Formula	Case	Functional	Remark	Result
amorphous Ge33.33O66.67	Cl in an interstitial position (Cl_i), arithmetic mean over sites	HSE	this method missed its lab check; a learned potential made the glass	vertical defect level above Ev, charge state 0 to -1 4.73 eV; vertical CTL (0 → -1) depth from the CBM 0.51 eV
amorphous Al18.18O63.64Zr18.18	W-on-Zr substitution (WZr), arithmetic mean over sites	HSE	this method missed its lab check; a learned potential made the glass	vertical defect level above Ev, charge state 0 to +1 2.48 eV; vertical CTL (0 → +1) depth from the CBM 2.79 eV; vertical defect level above Ev, charge state -1 to 0 3.15 eV; vertical CTL (-1 → 0) depth from the CBM 2.12 eV
amorphous Nb2O5	Ag on Nb's site, mean over sites	HSE	this method missed its lab check; a learned potential made the glass	vertical defect level above Ev, charge state -3 to -2 0.69 eV; vertical CTL (-3 → -2) depth from the CBM 3.62 eV; vertical defect level above Ev, charge state -3 to -4 3.51 eV; vertical CTL (-3 → -4) depth from the CBM 0.81 eV; vertical defect level above Ev, charge state -4 to -3 1.04 eV; vertical CTL (-4 → -3) depth from the CBM 3.27 eV
amorphous O66.67Si33.33	P-on-Si substitution (PSi), arithmetic mean over sites	HSE	this method missed its lab check; a learned potential made the glass; HSE06 spreads holes too much in silica	vertical defect level above Ev, charge state 0 to +1 2.17 eV; vertical CTL (0 → +1) depth from the CBM 5.32 eV; vertical defect level above Ev, charge state -1 to 0 2.64 eV; vertical CTL (-1 → 0) depth from the CBM 4.85 eV
amorphous La18.18O63.64Si18.18	Al-on-La substitution (AlLa), arithmetic mean over sites	HSE	this method missed its lab check; a learned potential made the glass; only 3 of 6 sites gave a value	vertical defect level above Ev, charge state -1 to 0 2.60 eV; vertical CTL (-1 → 0) depth from the CBM 3.32 eV
amorphous Hf33.33O66.67	Cr-on-Hf substitution (CrHf), arithmetic mean over sites	HSE	this method missed its lab check; a learned potential made the glass	vertical defect level above Ev, charge state +2 to +1 2.86 eV; vertical CTL (+2 → +1) depth from the CBM 2.76 eV; vertical defect level above Ev, charge state +1 to 0 2.79 eV; vertical CTL (+1 → 0) depth from the CBM 2.82 eV; vertical defect level above Ev, charge state 0 to -1 3.88 eV; vertical CTL (0 → -1) depth from the CBM 1.74 eV
amorphous La40O60	Cd-on-La substitution (CdLa), arithmetic mean over sites	HSE	this method missed its lab check; a learned potential made the glass; only 1 of 5 sites gave a value	vertical defect level above Ev, charge state -1 to 0 -0.05 eV; vertical CTL (-1 → 0) depth from the CBM 4.72 eV
amorphous Al40O60	Tl-on-Al substitution (TlAl), arithmetic mean over sites	HSE	this method missed its lab check; a learned potential made the glass; only 1 of 6 sites gave a value	vertical defect level above Ev, charge state 0 to +1 -0.47 eV; vertical CTL (0 → +1) depth from the CBM 5.91 eV